Simulation summary

r2SCAN gives Au4PdY5 (space group P4/mmm) an imaginary part of the interband dielectric function at 0.5 eV of 72, an imaginary part of the interband dielectric function at 0.75 eV of 39, an imaginary part of the interband dielectric function at 1 eV of 22, an imaginary part of the interband dielectric function at 1.25 eV of 12, an imaginary part of the interband dielectric function at 1.5 eV of 6.0 and an imaginary part of the interband dielectric function at 2 eV of 4.4.
the study of a defect (r2SCAN+rVV10, against HSE06's band edges) predicts that a H interstitial defect (H_i) in Ag3Na2RbP2 (space group R-3m) has a defect formation enthalpy at mid-gap EF under the growth conditions most favourable to the defect of 1.32 eV.
r2SCAN gives ordered ScSb0.5P0.5 (space group P6_3/mmc) a shortest Sc–P bond length of 2.69 angstrom and a shortest Sc–Sb bond length of 2.93 angstrom.
r2SCAN predicts that the (201) surface of ordered Hf0.4Zr0.2Ti0.4OsIrAl (space group C2) has a work function φ of 4.56 eV.